First-principles data

Calculations on osmium with successive overlayers of Co2, Re1 and Ag1 (strain −0.5%) with spin-polarised PBEsol yield a work function of 4.85 eV and a cap work of separation of 6.64 J/m2.